DFT results

## TlSCN (Pbcm, No. 57)
r2SCAN meta-GGA results
frequency of the strongest IR mode: 2054 cm^-1
highest infrared intensity among the vibrational modes: 960 km/mol
total intensity of the IR-active modes: 2162 km/mol
highest polar LO phonon frequency: 2081 cm^-1

## Al3AsTe3 (Cm)
r2SCAN+rVV10 and r2SCAN results
frequency of the strongest IR mode: 309 cm^-1
highest infrared intensity among the vibrational modes: 445 km/mol
total intensity of the IR-active modes: 2163 km/mol
highest polar LO phonon frequency: 392 cm^-1

## Na2MnP2O7 (P-1, No. 2)
r2SCAN+U and HSE06 results
frequency of the strongest IR mode: 1145 cm^-1
highest infrared intensity among the vibrational modes: 1555 km/mol
total intensity of the IR-active modes: 7043 km/mol
highest polar LO phonon frequency: 1245 cm^-1

## Rb2SiF6 (Fm-3m, No. 225)
r2SCAN meta-GGA results
frequency of the strongest IR mode: 726 cm^-1
highest infrared intensity among the vibrational modes: 1542 km/mol
total intensity of the IR-active modes: 2022 km/mol
highest polar LO phonon frequency: 791 cm^-1

## CaMnF5 (C2/c, No. 15)
r2SCAN+U and HSE06 results
frequency of the strongest IR mode: 602 cm^-1
highest infrared intensity among the vibrational modes: 691 km/mol
total intensity of the IR-active modes: 2275 km/mol
highest polar LO phonon frequency: 731 cm^-1

## BaSeO3 (P21/m, No. 11)
r2SCAN meta-GGA results
frequency of the strongest IR mode: 707 cm^-1
highest infrared intensity among the vibrational modes: 636 km/mol
total intensity of the IR-active modes: 2205 km/mol
highest polar LO phonon frequency: 814 cm^-1

## Cs3BP2 (C2/c, No. 15)
r2SCAN+rVV10 and r2SCAN results
frequency of the strongest IR mode: 1134 cm^-1
highest infrared intensity among the vibrational modes: 1844 km/mol
total intensity of the IR-active modes: 2470 km/mol
highest polar LO phonon frequency: 1169 cm^-1

## Sr9Cu2Zn4O14 (C2/m, No. 12)
r2SCAN meta-GGA results
frequency of the strongest IR mode: 260 cm^-1
highest infrared intensity among the vibrational modes: 2485 km/mol
total intensity of the IR-active modes: 15150 km/mol
highest polar LO phonon frequency: 676 cm^-1

## AgCd2GaS4 (I-42m, No. 121)
r2SCAN meta-GGA results
frequency of the strongest IR mode: 263 cm^-1
highest infrared intensity among the vibrational modes: 900 km/mol
total intensity of the IR-active modes: 2228 km/mol
highest polar LO phonon frequency: 362 cm^-1

## La3CoSiS7 (P63, No. 173)
r2SCAN and HSE06 results
frequency of the strongest IR mode: 270 cm^-1
highest infrared intensity among the vibrational modes: 1130 km/mol
total intensity of the IR-active modes: 5586 km/mol
highest polar LO phonon frequency: 571 cm^-1

## Pb5Zr2Ti3O15 (Pmm2, No. 25)
r2SCAN meta-GGA results
frequency of the strongest IR mode: 157 cm^-1
highest infrared intensity among the vibrational modes: 5575 km/mol
total intensity of the IR-active modes: 35462 km/mol
highest polar LO phonon frequency: 818 cm^-1

## Hf3O3N2 (Cm)
r2SCAN meta-GGA results
frequency of the strongest IR mode: 448 cm^-1
highest infrared intensity among the vibrational modes: 3973 km/mol
total intensity of the IR-active modes: 11338 km/mol
highest polar LO phonon frequency: 800 cm^-1

## BaAu2SiSeS3 (P1, No. 1)
r2SCAN+rVV10 and r2SCAN results
frequency of the strongest IR mode: 486 cm^-1
highest infrared intensity among the vibrational modes: 563 km/mol
total intensity of the IR-active modes: 1935 km/mol
highest polar LO phonon frequency: 519 cm^-1

## Na3Ga(HPO4)(PO4)(OH) (C2/m, No. 12)
r2SCAN meta-GGA results
frequency of the strongest IR mode: 2950 cm^-1
highest infrared intensity among the vibrational modes: 3469 km/mol
total intensity of the IR-active modes: 11848 km/mol
highest polar LO phonon frequency: 3761 cm^-1

## Ag2ScInS4 (I-4, No. 82)
r2SCAN meta-GGA results
frequency of the strongest IR mode: 345 cm^-1
highest infrared intensity among the vibrational modes: 923 km/mol
total intensity of the IR-active modes: 2539 km/mol
highest polar LO phonon frequency: 392 cm^-1

## SnMoF6 (C2/m, No. 12)
r2SCAN+U and HSE06 results
frequency of the strongest IR mode: 467 cm^-1
highest infrared intensity among the vibrational modes: 1213 km/mol
total intensity of the IR-active modes: 4430 km/mol
highest polar LO phonon frequency: 632 cm^-1

## La2CoTi3O10 (I-4m2, No. 119)
r2SCAN+U and HSE06 results
frequency of the strongest IR mode: 236 cm^-1
highest infrared intensity among the vibrational modes: 5829 km/mol
total intensity of the IR-active modes: 24946 km/mol
highest polar LO phonon frequency: 841 cm^-1

## AgCuF3 (C2/c, No. 15)
r2SCAN and HSE06 results
frequency of the strongest IR mode: 474 cm^-1
highest infrared intensity among the vibrational modes: 214 km/mol
total intensity of the IR-active modes: 974 km/mol
highest polar LO phonon frequency: 562 cm^-1

## half-Heusler TbPtSb
r2SCAN meta-GGA results
frequency of the strongest IR mode: 123 cm^-1
highest infrared intensity among the vibrational modes: 61.0 km/mol
total intensity of the IR-active modes: 107 km/mol
highest polar LO phonon frequency: 155 cm^-1

## Sr3Co2O5Cl2 (Imm2, No. 44)
r2SCAN+U and HSE06 results
frequency of the strongest IR mode: 542 cm^-1
highest infrared intensity among the vibrational modes: 1971 km/mol
total intensity of the IR-active modes: 9468 km/mol
highest polar LO phonon frequency: 731 cm^-1

## Nd3Sb5O12 (I-43m, No. 217)
r2SCAN meta-GGA results
frequency of the strongest IR mode: 428 cm^-1
highest infrared intensity among the vibrational modes: 6353 km/mol
total intensity of the IR-active modes: 18122 km/mol
highest polar LO phonon frequency: 694 cm^-1

## AgMnO2 (Cmcm, No. 63)
r2SCAN+U and HSE06 results
frequency of the strongest IR mode: 496 cm^-1
highest infrared intensity among the vibrational modes: 1247 km/mol
total intensity of the IR-active modes: 2312 km/mol
highest polar LO phonon frequency: 704 cm^-1

## In2VO5 (Pna21)
PBEsol+U results
frequency of the strongest IR mode: 654 cm^-1
highest infrared intensity among the vibrational modes: 1871 km/mol
total intensity of the IR-active modes: 8847 km/mol
highest polar LO phonon frequency: 791 cm^-1

## BiCO3 (R-3m, No. 166)
r2SCAN+rVV10 and r2SCAN results
frequency of the strongest IR mode: 1476 cm^-1
highest infrared intensity among the vibrational modes: 2019 km/mol
total intensity of the IR-active modes: 3575 km/mol
highest polar LO phonon frequency: 1528 cm^-1